First-principles data

HSE06 gives CaTeO$_{3}$ (Pnma, no. 62) a total magnetic moment of 0.00 μB/formula unit. r2SCAN gives ZrNiPt6 (C2/m) a total magnetic moment of 1.07 μB/formula unit. AM05+U predicts that Na$_{3}$PuO$_{4}$ (Fmmm, no. 69) (remark: another spin order may be lower) has a total magnetic moment of 3.00 μB/formula unit. LDA predicts that Fe$_{3}$CoPdNi (P4mm, no. 99) (remark: another spin order may be lower) has a total magnetic moment of 10.54 μB/formula unit. r2SCAN gives CeRu2CP (Cmcm) a total magnetic moment of 0.00 μB/formula unit. PBEsol predicts that CaMgFe$_{6}$O$_{10}$ (Amm2, no. 38) (remark: another spin order may be lower) has a total magnetic moment of 20.00 μB/formula unit. r2SCAN predicts that ScB$_{2}$ (Fd-3m, no. 227) has a total magnetic moment of 0.00 μB/formula unit. r2SCAN+rVV10 gives Mn$_{4}$Rh$_{4}$IrSb (R3m, no. 160) a total magnetic moment of 18.01 μB/formula unit. r2SCAN+D4 gives V$_{6}$MoSe$_{14}$ (R3, no. 146) a total magnetic moment of 0.00 μB/formula unit. r2SCAN predicts that Lu$_{3}$RuO$_{7}$ (Amm2, no. 38) has a total magnetic moment of 0.00 μB/formula unit. PBE predicts that TiNbAl4 (F222) has a total magnetic moment of 0.49 μB/formula unit. SCAN gives cubic V$_{4}$GaS$_{8}$ a total magnetic moment of 4.93 μB/formula unit. PBEsol gives VFeCoAg (Pmmm, no. 47) (remark: doubtful; another spin order may be lower) a total magnetic moment of 0.94 μB/formula unit. HSE06 predicts that FePb$_{3}$SeTe$_{3}$ (R3m, no. 160) (remark: not the ground state) has a total magnetic moment of 3.98 μB/formula unit. r2SCAN predicts that MoPt$_{2}$ (Immm, no. 71) has a total magnetic moment of 0.00 μB/formula unit. PBE+U gives CsFe$_{2}$F$_{7}$ (I4/mcm, no. 140) a total magnetic moment of 0.00 μB/formula unit. r2SCAN predicts that Y2Fe2Co15 (R-3m) has a total magnetic moment of 30.45 μB/formula unit. r2SCAN gives Ta$_{4}$FeSi (P4/mcc, no. 124) a total magnetic moment of 0.00 μB/formula unit. r2SCAN+rVV10 predicts that PrAs (P4/mmm, no. 123) (remark: 4f moments left out) has a total magnetic moment of 0.00 μB/formula unit. AM05 gives Fe$_{3}$Pd (Pmmn, no. 59) (remark: another spin order may be lower) a total magnetic moment of 8.58 μB/formula unit. r2SCAN predicts that CsKPdC$_{2}$ (P3m1, no. 156) has a total magnetic moment of 0.00 μB/formula unit. PBE predicts that Li$_{3}$ZnH$_{5}$ (I4/mcm, no. 140) has a total magnetic moment of 0.00 μB/formula unit. r2SCAN predicts that HfB12 (Fm-3m) has a total magnetic moment of 0.00 μB/formula unit. r2SCAN predicts that MgNb$_{2}$N$_{4}$ (Cc, no. 9) has a total magnetic moment of 0.00 μB/formula unit. r2SCAN+rVV10 gives Cd5OS4 (Cmc21) a total magnetic moment of 0.00 μB/formula unit. PBE+U predicts that Cr$_{2}$Ag$_{5}$O$_{6}$ (P-31m, no. 162) (remark: another spin order may be lower) has a total magnetic moment of 5.00 μB/formula unit. r2SCAN predicts that Ti$_{5}$As$_{3}$ (Pnma, no. 62) has a total magnetic moment of 0.00 μB/formula unit. r2SCAN gives Fe$_{6}$NiZnC (I-4m2, no. 119) a total magnetic moment of 16.25 μB/formula unit. r2SCAN+rVV10 gives Na2Li2Ru7Ga2Al6 (I4/mmm) a total magnetic moment of 0.00 μB/formula unit. r2SCAN+rVV10 predicts that Ba$_{2}$SbF$_{2}$ (I4/mmm, no. 139) has a total magnetic moment of 0.00 μB/formula unit. r2SCAN+U predicts that BaFe$_{2}$O$_{4}$ (Pmna, no. 53) has a total magnetic moment of 0.00 μB/formula unit. r2SCAN predicts that FeSn3 (Cmce) has a total magnetic moment of 2.25 μB/formula unit.